Simulation summary

Crystal  Space group  Case  Method  Remark  Result  measured
Ba3Hg4Ge2  C2/m  -  DFT-r2SCAN  -  mean distance from the Hg site to its 3 nearest neighbours 2.853 Å  -
(041) TlCuHfSe3 surface  Cmcm  outermost layer half a layer of HfSe2, subsurface Se, from the bulk band edges  DFT-r2SCAN  -  surface electron affinity 4.14 eV  -
Sr2BeP2  Cmc21  -  DFT-r2SCAN  -  lowest optical phonon at the zone centre (negative if imaginary) 78.20 cm⁻¹  -
Sr2P2S6  P2_1/c  hydrogen interstitial (H(i))  DD-RSH-CAM  -  transition level above valence band (+1/-1) 2.82 eV; transition level below conduction band (+1/-1) 2.27 eV  -
Y5HfAs6  C2/m  -  DFT-r2SCAN  -  width of hyperbolic range 0.00 eV; mean interband ε2 from 800 to 2500 nm 3.1  -
double perovskite Sr2CoTeO6  -  neutral cobalt vacancy defect (Vac(Co)), Co-rich  r2SCAN+U  -  change of net moment 5 μB  -
Co(NO3)2·2H2O  P2_1/c  -  r2SCAN+U+rVV10  -  net magnetic moment 0.00 μB/atom  -
BaAg8Te6  R-3  -  r2SCAN+rVV10  -  field gradient Vzz (Ba) -3.90 ×10²¹ V/m²; field gradient's asymmetry (Ba) 0.00; quadrupole coupling size (Ba) 22.3 MHz; highest NQR line (Ba) 11.1 MHz; field gradient Vzz (Te) -17.7 ×10²¹ V/m²; field gradient's asymmetry (Te) 0.25  -
YPd6Sb  P4/mmm  +2.4% uniaxial strain along [001], other dimensions held  DFT-r2SCAN  -  density of states within about 0.2 eV of the Fermi level 0.439 states/eV per atom; energy relative to the unstrained cell 5.969 meV/atom; uniaxial stress, positive in tension 4.594 GPa  -
CaLaCu3  Cmcm  -  DFT-r2SCAN  -  interband ε2 (0.5 eV) 83; interband ε2 (0.75 eV) 60; interband ε2 (1 eV) 44; interband ε2 (1.25 eV) 29; interband ε2 (1.5 eV) 18; interband ε2 (2 eV) 7.9  -
ordered Hg0.5Zn0.5Se  P3m1  -  DFT-PBEsol  -  lowest optical phonon at the zone centre (negative if imaginary) 19.12 cm⁻¹  -
Zr2WB6  P6/mmm  -  DFT-r2SCAN  -  site moments (W) 0.31 μB  -
Au6AgIn3  P2_1/m  -  PET-OMAD-S (machine-learned potential)  -  bulk modulus 90 GPa  -
VReS3Se  P3m1  -  r2SCAN+D3(BJ)  doubtful: a missing or small moment may come from starting with too little spin, or none  lowest optical phonon at the zone centre (negative if imaginary) 37.32 cm⁻¹  -
CsRb2UO4  C2/m  -  r2SCAN+U  -  field gradient Vzz (Cs) -29.1 ×10²¹ V/m²; field gradient's asymmetry (Cs) 0.41; quadrupole coupling size (Cs) 2.42 MHz; highest NQR line (Cs) 0.509 MHz; field gradient Vzz (Rb) -8.02 ×10²¹ V/m²; field gradient's asymmetry (Rb) 0.66  -
Sr2Au5Si3  Ibam  -  DFT-r2SCAN  -  mean Bader charge (Sr) 1.45 e; mean Bader charge (Au) -0.89 e; mean Bader charge (Si) 0.51 e  -
Be2C  Fm-3m  -  revTPSS  -  isotropic shear modulus 231 GPa; isotropic Young's modulus 500 GPa; isotropic Poisson's ratio 0.0825; elastic constant C11 566 GPa; elastic constant C12 16.8 GPa; elastic constant C13 16.8 GPa  Young's modulus = 317 GPa, Poisson's ratio = 0.1
amorphous tantalum zirconium oxide (Ta0.6Zr0.4O2.3)  -  -  r2SCAN+rVV10  a learned potential made the glass  harmonic heat capacity (100 K) 0.141 J/(g K); harmonic heat capacity (150 K) 0.211 J/(g K); harmonic heat capacity (200 K) 0.265 J/(g K); harmonic heat capacity (250 K) 0.306 J/(g K); harmonic heat capacity (300 K) 0.337 J/(g K); harmonic heat capacity (400 K) 0.376 J/(g K)  -
SrMgSbBr  R-3m  -  r2SCAN+rVV10  -  field gradient Vzz (Sr) 1.99 ×10²¹ V/m²; field gradient's asymmetry (Sr) 0.00; quadrupole coupling size (Sr) 14.7 MHz; highest NQR line (Sr) 2.44 MHz; field gradient Vzz (Mg) 0.041 ×10²¹ V/m²; field gradient's asymmetry (Mg) 0.00  -
LaNb7O19  P321  -  DFT-r2SCAN  -  electron mass (in the ab plane) 2.2 m_e; electron mass (along c) 45 m_e  -
Sr2Hf3S8  C2/m  -  r2SCAN+rVV10  -  electron mass (along b) 0.44 m_e; electron mass (at 3° from c) 1.2 m_e; electron mass (at 3° from the normal to the bc plane) 1.5 m_e  -
Mo15N16  Cm  -  DFT-r2SCAN  -  mean Bader charge (Mo) 1.54 e; mean Bader charge (N) -1.44 e  -
La4Zn3Si  P4/mmm  -  DFT-r2SCAN  -  nearest neighbours (La–Si) 3.14 Å; nearest neighbours (La–Zn) 3.25 Å  -
NaLiCrO4  I-4  -  DFT-PBEsol  -  formation energy -2.01 eV/atom  -
Rb2PdP2  Cmcm  at 300 K  r2SCAN+rVV10  -  lattice thermal conductivity 1.2 W/(m K); isotopically pure lattice thermal conductivity 1.2 W/(m K); lattice thermal conductivity in 100 nm grains 0.96 W/(m K); lattice thermal diffusivity 0.84 mm²/s; isochoric heat capacity 1.38 MJ/(m³ K); heat capacity weighted anharmonic linewidth percent of frequency 2.5  -
Na3NdTb2S6  C2/m  -  DFT-r2SCAN  -  mean electron effective mass 0.55 m_e  -
Zr4O  R-3  -  r2SCAN+rVV10  -  net magnetic moment 0.00 μB/atom  -
rhombohedral YI3 (0001)/cubic GaP (111)B junction  -  -  r2SCAN+rVV10 with HSE06 band edges  -  valence offset (film less substrate) -2.39 eV; conduction offset (film less substrate) -1.22 eV  -
brookite-type TiO2 (110) with a Ta (110) overlayer  -  -  r2SCAN+rVV10 with HSE06 band edges  -  electron barrier 0.267 eV  -
Cs3RbTe2O8  P-3m1  -  DFT-r2SCAN  -  calculated least direct gap with spin-orbit coupling 3.75 eV  -
ordered W0.8Mo0.2N  P-6m2  -1.5% biaxial strain in the (11-20) plane, other dimensions held  DFT-PBEsol  -  density of states within about 0.2 eV of the Fermi level 0.499 states/eV per atom; energy relative to the unstrained cell 14.68 meV/atom; mean in-plane stress, positive in tension -15.80 GPa  -
Sc2Cr2C3  C2/m  -  DFT-r2SCAN  -  resistivity times mean free path along worst axis 80.9 ×10⁻¹⁶ Ω m²  -